crystal  functional  vibrational entropy (50 K) [J/(mol K)]  vibrational entropy (100 K) [J/(mol K)]  vibrational entropy (200 K) [J/(mol K)]  vibrational entropy (298 K) [J/(mol K)]  vibrational entropy (600 K) [J/(mol K)]  vibrational entropy (1000 K) [J/(mol K)]  expt.
rhombohedral aluminum fluoride (AlF3)  r²SCAN  2.0  11.6  39.2  65.6  124.4  172.4  standard entropy = 66.44 J/(mol K) (298 K)